Computed values

We ran DFT (r2SCAN) on Nb5Hf (C2/m) (-1% uniaxial strain along [100]) and found that its longest distance from Hf to its first shell of neighbours is 3.367 Å.